First-principles data

1. CsAg2IBrCl (Pmmn, no. 59), 2 + 2 superlattice: r²SCAN I–neighbour distance averaged over the 2 closest atoms 2.784 Å